Calculated properties

formula & space group & case & method & AFM transition temperature T_N from linear-response Jij [K] \\
\hline
V2(PO4)N & Fdd2 & transition: Néel & r2SCAN linear response, Monte Carlo & 393 \\
A-site-ordered perovskite DyCu3Fe4O12 & - & - & r2SCAN linear response, Monte Carlo & 609 \\
KTiTe2 & R3m & - & r2SCAN linear response, Monte Carlo & 221 \\
SrOs2O6 & P-31m, No. 162 & - & r2SCAN linear response, Monte Carlo & 363 \\